First-principles data

Mo₃NbC₂N₂ (R3̄m) / PET-MAD-S 1.6 (machine-learned potential) / elastic stiffness coefficient c44 32.37 GPa / Voigt-Reuss-Hill Poisson ratio ν_VRH 0.413 / longitudinal wave velocity of the polycrystalline aggregate 6.159 km s⁻¹ / aggregate shear-wave velocity VS 2.365 km s⁻¹ / θD from elastic constants 363.5 K
diamond cubic silicon (Fd3̄m), Er_Si / r2SCAN with HSE06 band edges / E_ZPL (hole capture, initial charge -1) 0.76 eV / Franck–Condon relaxation energy on hole trapping by the -1 charge state 0.23 eV / mean phonon energy ħω for hole capture at q = -1 24 meV / Huang–Rhys factor (lower bound) for hole capture in the -1 charge state 9.7 / classical hole capture barrier (q = -1) 0.29 eV / emission peak energy for radiative hole capture in charge state -1 0.52 eV